Compound & Functional & Unit cell volume (Z = 1) [Å³] & Volume per atom [Å³] \\
\hline
AuCu3-type Al3Pu & DFT (PBEsol) & 74.48 & 18.62 \\